| Formula | Space group | Theory | Result |
|---|---|---|---|
| tetragonal ZrTaPdZn | P4mm, tetragonal | PBEsol | conventional cell volume (Z = 1) 67.69 Å³ |
| monoclinic CoAu₅In₂ | Pm, monoclinic | PBEsol | volume of the unit cell 136.5 Å³; number of formula units Z 1 |
| tetragonal Sr₃RuMoO₇ | I4mm, tetragonal | r2SCAN | unit-cell volume 319.2 Å³; number of formula units Z 2 |
| trigonal In₃Al₃P₃Sb₂As | P31m, trigonal | PET-OMat-S (machine-learned potential) | volume of the conventional unit cell 322.9 Å³; number of atoms in the cell 12; volume per atom 26.91 Å³ |
| hexagonal CsLaS₂ | P6₃/mmc, hexagonal | PBEsol | cell volume (8 atoms) 251.2 Å³ |
| monoclinic Co₃(P₂O₇)₂ | P2₁/c, monoclinic | r²SCAN+U | unit cell volume (42 atoms) 488.5 Å³; volume per atom 11.63 Å³ |
| tetragonal La₂CuTiO₆ | P4/mmm, tetragonal | r²SCAN+U | volume of the conventional unit cell 120.9 Å³; number of atoms in the cell 10; volume per atom 12.09 Å³ |
| cubic Hf₂VW | Fm-3m, cubic | r²SCAN+D3(BJ) | volume of the unit cell 291.3 Å³; number of atoms in the cell 16 |